DFT results

fcc nickel | PBEsol | unit cell volume 41.53 Å³ | number of atoms in the cell 4 | volume per atom 10.38 Å³
Ba2AgIrO6 (I4/m) | r²SCAN | unit cell volume (Z = 2) 289.0 Å³